Computed values

crystal, symmetry, theory, result
Y6RhTe2, Pnma, r2SCAN+rVV10, atomic volume 27.8 Å^3/atom
NaLiPaBr6, P-31c, r2SCAN+rVV10, Pa-site μ_spin magnitude (incl. SOC) 0.90 μ_B; total spin moment M_spin with spin–orbit coupling (SOC) 0.93 μB per formula unit